Simulation summary

compound  space group  expt.  method  result
rhombohedral Os2Ta2Ti  R-3m  -  DFT (PBE)  density 16.41 g/cm³; cohesive energy 8.12 eV/atom; states at Fermi level 0.34 per eV per atom
orthorhombic PdSe2  Pbca  density 6.77 g/cm³ (distorted pyrite-type orthorhombic)  r2SCAN+rVV10  density 6.69 g/cm³; energy above competing phases 9 meV/atom; cohesive energy 3.60 eV/atom
CsVTe2  C2/m  -  r2SCAN+rVV10  density 4.77 g/cm³; cohesive energy 3.49 eV/atom
Ca4Pb3Te2I10  P-3m1  -  r2SCAN+rVV10  density 5.11 g/cm³; energy above competing phases 4 meV/atom; cohesive energy 3.37 eV/atom
Ni2SeBr2  P-3m1  -  r2SCAN+rVV10  density 5.84 g/cm³; cohesive energy 3.64 eV/atom
orthorhombic ZrCuNaS3  Cmcm  -  r2SCAN+rVV10  density 3.96 g/cm³; energy above competing phases -18 meV/atom; cohesive energy 4.83 eV/atom
Mn2MoF7  C2  -  r2SCAN+U  density 4.07 g/cm³; energy above competing phases 82 meV/atom
monoclinic OsRhLi4O6  C2/m  -  r2SCAN meta-GGA  density 6.51 g/cm³; energy above competing phases 23 meV/atom; cohesive energy 4.73 eV/atom
trigonal In2Mg3N4  P-3m1  -  r2SCAN meta-GGA  density 5.04 g/cm³; energy above competing phases 71 meV/atom; cohesive energy 3.72 eV/atom
rhombohedral Mg4CaSb2Te2  R-3m  -  optB86b-vdW  density 4.28 g/cm³; energy above competing phases 34 meV/atom
tetragonal Al2Fe2Si  I4/mmm  -  DFT (PBEsol)  density 5.59 g/cm³; states at Fermi level 0.22 per eV per atom
Ta2Ga6SnC  R-3m  -  DFT (PBEsol)  density 8.80 g/cm³; states at Fermi level 0.43 per eV per atom
trigonal Bi2Rb3Cl9  P321  -  r2SCAN+rVV10  density 3.67 g/cm³; energy above competing phases 34 meV/atom; cohesive energy 3.11 eV/atom
monoclinic Pd3SrCsSb3  C2/m  -  r2SCAN meta-GGA  density 6.95 g/cm³; energy above competing phases 37 meV/atom; cohesive energy 3.51 eV/atom; states at Fermi level 0.52 per eV per atom
BaTaNbO6  P3  -  r2SCAN meta-GGA  density 5.98 g/cm³; energy above competing phases 16 meV/atom; cohesive energy 6.91 eV/atom
MnRuAs  Pnma  -  r2SCAN meta-GGA  density 8.52 g/cm³